At the r2SCAN level, Fe6AlGe (P4/mmm) shows a total magnetic moment of 14.75 μB/formula unit.